DFT results

crystal & space group & case & method & remark & ΔH relative to P3m1 [meV/atom] \\
\hline
CoCu & P-6m2 & at 2 GPa & LAK & doubtful: it includes the strain energy of another functional's geometry & 28.66 \\